Calculations on Au3Pt4 [R3] with PET-OMAD-S (machine-learned potential) yield a single-crystal elastic constant C44 of 31.12 GPa, a Hill-averaged Poisson ratio of 0.428, a longitudinal sound velocity v_l (polycrystalline) of 3.590 km s⁻¹, a speed of sound (shear waves, polycrystal) of 1.272 km s⁻¹ and a Debye temperature from elastic constants of 171.6 K.